Simulation summary

rhombohedral Au1 Ba1 Ge2 (No. 166) / r2SCAN meta-GGA / basal-plane ρe-ph at 300 K 29.39 μΩ cm / phonon-limited electrical resistivity ρc at 300 K 38.93 μΩ cm / electron-phonon coupling constant λ 0.468 / electron mean free path at 300 K 7.421 nm